DFT results

TiNa₂Cs₂Te₄ (space group P4₂/mcm, tetragonal) by r2SCAN meta-GGA → unit cell volume 778.3 Å³, number of formula units Z 2
GeAs₂O₇ (space group P2₁/c, monoclinic) by r2SCAN+rVV10 → unit-cell volume (40 atoms) 524.0 Å³